DFT results

At the derived from AMSET without the carriers' screening of phonons (r2SCAN's bands fitted to HSE06's, with spin-orbit coupling), and from the phonons' Boltzmann equation (r2SCAN+rVV10) level, Mg2CdZnSe4 in I-42m shows a ZT_max (n-type, T = 900 K, κ_ph scaled from 300 K) of 0.174.